DFT results

With DFT-PBEsol, we obtain for Ni3Sn-type Ni3In a unit cell volume of 100.0 Å³ and a number of formula units Z of 2.
Calculations on ThOHF (R-3m) with rVV10 yield a unit cell volume (hexagonal axes, Z = 6) of 315.8 Å³.
Calculations on Sc2CoCu (Fm-3m) with DFT-r2SCAN yield a unit cell volume of 261.3 Å³ and a number of atoms in the cell of 16.
Calculations on CsPO3 (Pbcm) with DFT-r2SCAN yield a unit cell volume (20 atoms) of 417.6 Å³.